Task: estimate the PET-OMAD-S (machine-learned potential) result for Mo4Cu3 in Fmmm, no. 69.
Answer: cell volume V 383.6 Å³ and number of formula units Z 4

Task: estimate the r2SCAN meta-GGA result for TaNb2P3 in C2/m, no. 12.
Answer: cell volume V (24 atoms) 386.7 Å³

Q: What does DFT (PBEsol) give for B2NP in P3m1, no. 156?
A: The cell volume V is 34.76 Å³, the number of atoms in the cell is 4 and the volume per atom is 8.691 Å³.

Q: What does DFT (PBEsol) give for Ti4PtLi in P4/mmm, no. 123?
A: The cell volume V is 97.80 Å³, the number of formula units Z is 1 and the volume per atom is 16.30 Å³.

Q: What does N12 give for Nb2CuGe in P4/mmm?
A: The cell volume V is 61.21 Å³, the number of atoms in the cell is 4 and the volume per atom is 15.30 Å³.

Task: estimate the r2SCAN+D4 result for Sb4SeS2 in R-3m, no. 166.
Answer: cell volume V (hexagonal axes, 21 atoms) 572.0 Å³ and volume per atom 27.24 Å³

Task: estimate the r2SCAN meta-GGA result for GaAl2As3 in Imm2.
Answer: cell volume V (Z = 2) 274.2 Å³ and volume per atom 22.85 Å³

Task: estimate the r2SCAN meta-GGA result for MoRh2Zn in P4/mmm, no. 123.
Answer: cell volume V (Z = 1) 55.72 Å³